First-principles data

[PBE+D3(BJ)] Al2SeS (P-6m2): cell volume V (8 atoms) = 183.1 Å³
[r2SCAN] CoPt2 (R-3m, rhombohedral): cell volume V (hexagonal axes, Z = 3) = 127.9 Å³
[HSE06] ZnBe2N2 (R-3m, rhombohedral): cell volume V (hexagonal axes) = 133.0 Å³, number of atoms in the cell = 15, volume per atom = 8.870 Å³
[PET-MAD-S 1.6 (machine-learned potential)] HfNbAl6 (C2/m, monoclinic): cell volume V = 262.0 Å³, number of atoms in the cell = 16, volume per atom = 16.38 Å³
[optB88-vdW] Ga4Se3S (P3m1, trigonal): cell volume V = 201.1 Å³, number of formula units Z = 1, volume per atom = 25.13 Å³
[LDA] Bi2Te2Se (Immm, orthorhombic): cell volume V = 322.7 Å³, number of atoms in the cell = 10, volume per atom = 32.27 Å³
[PBEsol] CaNiS2 (Cmcm, orthorhombic): cell volume V = 305.7 Å³, number of atoms in the cell = 16
[rMS-RPBEl] tin(II) oxide (SnO) (P2_13, cubic): cell volume V (Z = 4) = 149.6 Å³